| formula | space group | method | result |
|---|---|---|---|
| Zr₂CN | Pmmn | r2SCAN | cell volume V 100.6 Å³; number of formula units Z 2 |
| Cd3SSeTe | Imm2 | PET-OMat-S (machine-learned potential) | cell volume 367.2 Å³; number of atoms in the cell 12 |
| MoNbN₂ | P3̄m1 | r2SCAN | unit cell volume 41.60 Å³; number of atoms in the cell 4; volume per atom 10.40 Å³ |
| SnAl₃Ir₄Rb | P4/nmm | r²SCAN+rVV10 | unit cell volume (Z = 2) 332.1 Å³ |
| Li₂Rb₂TeSe | Imma | PBEsol | volume of the conventional unit cell 688.0 Å³; number of formula units Z 4; volume per atom 28.67 Å³ |
| AuNi₃N | Pm3̄m | r2SCAN | volume of the unit cell (Z = 1) 54.90 Å³ |
| AlNi₈ | I4/mmm | PBEsol | conventional cell volume 190.6 Å³; number of atoms in the cell 18 |
| AlAuYLi | F4̄3m | MS-B86bl | volume of the conventional unit cell 297.3 Å³; number of atoms in the cell 16 |
| VYO₃ | Pnma | r²SCAN+U | cell volume 225.8 Å³; number of atoms in the cell 20 |
| BaAs₂Se₄ | P2₁/c | r²SCAN+rVV10 | conventional cell volume 1544 Å³; number of formula units Z 8 |
| WS₃ | P6/mmm | GFN1-xTB (tight binding) | cell volume 331.6 Å³; number of atoms in the cell 12; volume per atom 27.63 Å³ |
| Al₂GaPAs₂ | P3m1 | PBEsol | unit cell volume 132.0 Å³; number of atoms in the cell 6 |